Calculated properties

A substitutional Si impurity at the Hf site paired with a vacant Hf site in monoclinic hafnium oxide was studied in hybrid DFT (HSE06) (remark: Si_Hf–v_Hf can rearrange into a lower defect), where its metastable transition level above valence band (-1/-2) equals 1.65 eV, its metastable transition level below conduction band (-1/-2) equals 4.04 eV, its metastable transition level above valence band (-2/-3) equals 1.43 eV and its metastable transition level below conduction band (-2/-3) equals 4.26 eV.